First-principles data

monoclinic RhTeCl in C2/m / r2SCAN + SOC (remark: The undoped crystal's own electrons and holes change the coefficient by 10 μV/K or more up to 10¹⁸ per cm³ at 600 K and up to 10¹⁹ at 900 K, and the second set's often at heavier doping and lower temperature too. Those values, of which some even have their sign reversed, hang on the gap, and on giving electrons and holes the same relaxation time. r2SCAN usually makes a gap too narrow. HSE06 gives these bands a gap of 1.63 eV) / ratio of electrical conductivity to relaxation time at 600 K without doping: 0.0029 ×10¹⁸ per Ω m s / ratio of electrical conductivity to relaxation time at 900 K without doping: 0.094 ×10¹⁸ per Ω m s